DFT results

## cubic Sr3AsBr3 in Pm-3m, #221
r²SCAN+D3(BJ) results
volume of the conventional unit cell: 240.3 Å³
number of atoms in the cell: 7

## rhombohedral CaTh(BO3)2 in R-3, #148
r2SCAN results
volume of the conventional unit cell (hexagonal axes): 382.8 Å³
number of atoms in the cell: 30